First-principles data

With DFT-r2SCAN, we obtain for LiCa2IO6 (space group P2_1/c, no. 14) an E_above_hull of 0.0 meV/atom, a cohesive energy of 4.42 eV atom⁻¹, a mass density of 4.39 g cm⁻³ and a DFT+SOC formation energy of -2.008 eV atom⁻¹.
Calculations on Gd3NbO7(100) (Cmcm) deposited on AlSb(110) (F-43m) with r2SCAN+rVV10 yield an ideal work of separation (W_sep) of 1.59 J/m2, a shortest interatomic distance across the interface of 1.75 Å and an interface dipole (ID) of -3.00 eV.
With SevenNet-l3i5 (machine-learned potential), we obtain for Ti4PtGa (space group I422) (+2.4% biaxial strain in the (110) plane) a strain energy Es of -0.348 meV/atom and a half-trace of the in-plane stress tensor (compression negative) of 0.352 GPa.
With DFT-r2SCAN, we obtain for MgZnCd2Te4 (space group Cm) (+3% biaxial strain in the (010) plane, other dimensions held) a lowest optical phonon frequency at Γ (imaginary shown as negative) of 35.28 cm-1.
Calculations on KB2AsO6 (space group R-3, no. 148) with DFT-PBEsol yield an E_f of -2.02 eV atom⁻¹.
With HSE06 + SOC, we obtain for electrons in Cu6SnWS8 (space group F-43m) a S at carrier concentration 1e+18 cm⁻³ and T = 600 K of -432 μV/K, a S at carrier concentration 1e+19 cm⁻³ and T = 600 K of -246 μV/K, a S at carrier concentration 1e+20 cm⁻³ and T = 600 K of -125 μV/K and a S at carrier concentration 1e+21 cm⁻³ and T = 600 K of -83 μV/K.
Calculations on the HfO2(110) (Fm-3m)/BN(110) (F-43m) heterojunction with r2SCAN+rVV10 with HSE06 band edges yield a valence band offset Ev(HfO2) − Ev(BN) of -1.20 eV and a conduction band offset Ec(HfO2) − Ec(BN) of -1.56 eV.
With DFT-r2SCAN, we obtain for a (10-11)-oriented surface of beta-MoB2 (B termination above B and Mo) an outward displacement of the outermost B atoms relative to the slab centre of -0.04 Å.